First-principles data

Task: estimate the r²SCAN result for LiCuS (space group P-42m).
Answer: density 3.38 g/cm³, energy above competing phases 39 meV/atom and cohesive energy 3.64 eV/atom

Task: estimate the r²SCAN+rVV10 result for TiK2Te2Se (space group Cmc2_1).
Answer: density 3.62 g/cm³ and cohesive energy 3.58 eV/atom

Q: What does r²SCAN give for GaY3O6 (space group Cmc2_1)?
A: The density is 5.42 g/cm³, the energy above competing phases is 1 meV/atom and the cohesive energy is 6.67 eV/atom.

Task: estimate the r²SCAN+rVV10 result for CrSbTe (space group P2_1/c).
Answer: density 6.68 g/cm³, cohesive energy 3.26 eV/atom and states at Fermi level 0.067 per eV per atom

Q: What does r²SCAN+rVV10 give for HfEu2O4 (space group I4/mmm)?
A: The density is 8.74 g/cm³, the energy above competing phases is 66 meV/atom and the cohesive energy is 6.73 eV/atom.

Q: What does r²SCAN+D4 give for hexagonal GaTe (space group P63/mmc)?
A: The density is 5.34 g/cm³ and the energy above competing phases is -85 meV/atom.
As measured, GaTe (monoclinic, C2/m) has a density of 5.44 g/cm³.

Task: estimate the r²SCAN result for PbZnGeO4 (space group Cc).
Answer: density 6.37 g/cm³, energy above competing phases 0 meV/atom and cohesive energy 4.44 eV/atom

Q: What does r²SCAN give for cubic MoLiCsO4?
A: The density is 3.19 g/cm³, the energy above competing phases is 75 meV/atom and the cohesive energy is 5.00 eV/atom.

Task: estimate the r²SCAN result for CdZn4Te5 (space group R3m).
Answer: density 5.63 g/cm³, energy above competing phases 13 meV/atom and cohesive energy 2.39 eV/atom

Q: What does r²SCAN give for ThCo2 (space group Cmmm)?
A: The density is 10.42 g/cm³, the cohesive energy is 5.21 eV/atom and the states at Fermi level is 0.735 per eV per atom.

Task: estimate the r²SCAN result for CaNi3Cu2 (space group P6/mmm).
Answer: density 6.90 g/cm³, energy above competing phases 11 meV/atom, cohesive energy 4.06 eV/atom and states at Fermi level 0.71 per eV per atom

Q: What does r²SCAN+rVV10 give for Ba3P14 (space group P3)?
A: The density is 3.22 g/cm³ and the cohesive energy is 3.83 eV/atom.

Task: estimate the r²SCAN result for Bi2SrO6 (space group P-31m).
Answer: density 6.92 g/cm³, energy above competing phases 21 meV/atom and cohesive energy 4.09 eV/atom

Q: What does r²SCAN+rVV10 give for BaNaTeF (space group P4/nmm)?
A: The density is 4.70 g/cm³, the energy above competing phases is 22 meV/atom and the cohesive energy is 4.21 eV/atom.

Q: What does r²SCAN give for CrMn2MgN4 (space group Pmn2_1)?
A: The density is 4.30 g/cm³, the energy above competing phases is 149 meV/atom and the cohesive energy is 4.49 eV/atom.

Q: What does r²SCAN+U give for Co3O5B (space group P2/m)?
A: The density is 5.26 g/cm³ and the energy above competing phases is 44 meV/atom.